Calculated properties

[r²SCAN with HSE06 band edges] KCuZrSe3 (potassium copper zirconium selenide) (space group No. 63), nitrogen at the selenium position, Wyckoff site 8f, x = 0, y = 0.38, z = 0.55, optimal growth conditions for forming this defect: energy of formation for net charge 0 with the electron chemical potential at the VBM = 1.48 eV, energy of formation for net charge -1 with the electron chemical potential at the VBM = 1.48 eV